Computed values

Compound, Space group, Case, Method, Paramagnet's gap by DMFT [eV], Mass enhancement by DMFT, "Electronic heat capacity coefficient γ by DMFT, per formula unit [mJ/(mol K²)]", Paramagnet's largest lasting local moment along one axis by DMFT [μB], Largest instantaneous local moment along one axis by DMFT [μB]
Ti₅Mn₄, I4/mmm, "double counting: fixed, bands: pbesol, kelvin: 600", "PBEsol+DMFT at 600 K with a fixed double counting, paramagnetic", 0.0, 1.50, 39.6, 0.80, 2.16